Calculated properties

monoclinic SrLaNiTaO6 in #8 by r2SCAN+U → energy above hull (E_hull) 16 meV per atom, ρ_calc 7.40 g/cm^3, formation energy with SOC -3.089 eV atom⁻¹
alpha-cadmium sulfate by r2SCAN → rms atomic displacement of cadmium per Cartesian direction at 0 K 0.043 Å, rms atomic displacement of sulfur per Cartesian direction at 0 K 0.043 Å, rms atomic displacement of oxygen per Cartesian direction at 0 K 0.064 Å
HfPoS in P3m1 by r2SCAN+rVV10 → minimum hafnium–sulfur bond distance d_min 2.54 Å, minimum hafnium–polonium bond distance d_min 2.97 Å
orthorhombic NaAg3ZrSe2S2 in #35 by r2SCAN → onset energy of strong light absorption (abs. coeff. 10/μm) 2.970 eV, reflectance (589 nm) 21.98 %, 589 nm refractive index 2.764, k at 589 nm 0.054, 193 nm refractive index 1.881, k at 193 nm 1.006